{"compound": "Ca2Pt6GeAs", "space_group": "Pmmn", "method": "r²SCAN", "electrons per atom (filled shells, Pt 5d)": 9.1, "band centre from the Fermi level (filled shells, Pt 5d) [eV]": -3.28, "electrons per atom (filled shells, Ge 4s)": 1.4, "band centre from the Fermi level (filled shells, Ge 4s) [eV]": -9.72, "electrons per atom (filled shells, Ge 4p)": 3.0, "band centre from the Fermi level (filled shells, Ge 4p) [eV]": -4.19}
{"compound": "Al2SiTe6", "space_group": "C2/c", "method": "r2SCAN+rVV10", "electrons per atom (filled shells, Al 3p)": 1.8, "electrons per atom (filled shells, Si 3p)": 2.5, "electrons per atom (filled shells, Te 5s)": 1.8, "band centre from the valence band top (filled shells, Te 5s) [eV]": -10.74, "electrons per atom (filled shells, Te 5p)": 4.2, "band centre from the valence band top (filled shells, Te 5p) [eV]": -2.34}
{"compound": "C8H17N3O5", "space_group": "P21", "method": "r2SCAN+rVV10", "electrons per atom (filled shells, N 2p)": 3.8, "band centre from the valence band top (filled shells, N 2p) [eV]": -5.63}
{"compound": "TiTa3O6", "space_group": "R-3", "method": "r2SCAN+U", "electrons per atom (filled shells, Ti 3d)": 2.0, "band centre from the valence band top (filled shells, Ti 3d) [eV]": -5.80, "electrons per atom (filled shells, Ta 5d)": 3.1, "band centre from the valence band top (filled shells, Ta 5d) [eV]": -3.26, "electrons per atom (filled shells, O 2p)": 4.9, "band centre from the valence band top (filled shells, O 2p) [eV]": -5.63}
{"compound": "YMnGe", "space_group": "P4/nmm", "method": "r²SCAN", "electrons per atom (filled shells, Y 4d)": 2.1, "band centre from the Fermi level (filled shells, Y 4d) [eV]": -2.14, "electrons per atom (filled shells, Mn 3d)": 5.5, "band centre from the Fermi level (filled shells, Mn 3d) [eV]": -3.41, "electrons per atom (filled shells, Ge 4s)": 1.4, "band centre from the Fermi level (filled shells, Ge 4s) [eV]": -9.09}
{"compound": "LaRhSn", "space_group": "Pnma", "method": "r²SCAN", "electrons per atom (filled shells, Sn 5s)": 1.3, "band centre from the Fermi level (filled shells, Sn 5s) [eV]": -7.86, "electrons per atom (filled shells, Sn 5p)": 2.6, "band centre from the Fermi level (filled shells, Sn 5p) [eV]": -2.86}
{"compound": "La8IrGa2", "space_group": "C2/m", "method": "r²SCAN", "electrons per atom (filled shells, La 5d)": 2.2, "band centre from the Fermi level (filled shells, La 5d) [eV]": -1.41, "electrons per atom (filled shells, La 4f)": 0.1, "band centre from the Fermi level (filled shells, La 4f) [eV]": -1.16, "electrons per atom (filled shells, Ir 5d)": 7.9, "band centre from the Fermi level (filled shells, Ir 5d) [eV]": -2.76}
{"compound": "IrPdCuSn", "space_group": "F-43m", "method": "r²SCAN", "electrons per atom (filled shells, Ir 5d)": 8.3, "band centre from the Fermi level (filled shells, Ir 5d) [eV]": -2.79, "electrons per atom (filled shells, Pd 4d)": 9.4, "band centre from the Fermi level (filled shells, Pd 4d) [eV]": -3.59, "electrons per atom (filled shells, Cu 3d)": 9.8, "band centre from the Fermi level (filled shells, Cu 3d) [eV]": -2.67}